Calculated properties

1. Hg4MgS3Se2 (space group F222, No. 22): PET-OMat-S (machine-learned potential) volume of the unit cell (40 atoms) 1108 Å³
2. AgScSe4Ti (space group Imma, No. 74): r2SCAN unit cell volume 667.3 Å³, number of formula units Z 4